Calculated properties

We ran DD-RSH-CAM on zinc-blende BeS [F-43m] and found that its calculated direct gap E_g,dir is 7.445 eV.
We ran HISS on orthorhombic ordered InP0.5As0.5 [Pca21] and found that its calculated direct gap E_g,dir is 0.280 eV.
When orthorhombic SnCu2S2Se [Imm2] is calculated with DFT-HSE06, the calculated direct gap E_g,dir is 0.579 eV.
We ran HISS on monoclinic HfGaNaTe4 [Cm] and found that its calculated direct gap E_g,dir is 1.125 eV.